Simulation summary

Within r²SCAN+rVV10, Rh2RuAl4 [R3m] is found to have a unit cell volume (hexagonal axes, Z = 3) of 300.4 Å³. Within r²SCAN, In2Ga3NSb4 [R3m] is found to have a unit cell volume (hexagonal axes) of 837.2 Å³ and a number of formula units Z of 3. Within SevenNet-0 (machine-learned potential), K2ReICl5 [I4mm] is found to have a unit cell volume of 570.0 Å³, a number of formula units Z of 2 and a volume per atom of 31.67 Å³. Within LDA, Ga4AlP2As3 [R3m] is found to have a unit cell volume (hexagonal axes) of 637.0 Å³ and a number of formula units Z of 3. MnCrSbO6 [P312] was studied in r²SCAN, where its unit cell volume (9 atoms) equals 91.44 Å³ and its volume per atom equals 10.16 Å³. Ba3GaBi [C2/m] was studied in r²SCAN+rVV10, where its unit cell volume equals 836.4 Å³, its number of atoms in the cell equals 20 and its volume per atom equals 41.82 Å³. matlockite-type BaFBr [P4/nmm] was studied in PBEsol, where its unit cell volume equals 146.5 Å³, its number of formula units Z equals 2 and its volume per atom equals 24.42 Å³. SD-Li$_{2}$PO$_{2}$N was studied in HSE06+D3, where its unit cell volume equals 218.9 Å³, its number of atoms in the cell equals 24 and its volume per atom equals 9.120 Å³.